At the r2SCAN+DMFT at 600 K, paramagnetic level, V2TiCrRbO8 (Cm, No. 8) (double counting: following, kelvin: 600) shows a largest long-lived local moment of the paramagnet along a single axis from dynamical mean-field theory of 2.88 μB and a highest DMFT-calculated instantaneous local moment along the quantization axis of 3.03 μB.
According to r2SCAN+DMFT at 600 K, paramagnetic, Cu5O10As2 (P-1, No. 2) (double counting: following, kelvin: 600) has a largest long-lived local moment of the paramagnet along a single axis from dynamical mean-field theory of 0.88 μB and a highest DMFT-calculated instantaneous local moment along the quantization axis of 0.94 μB.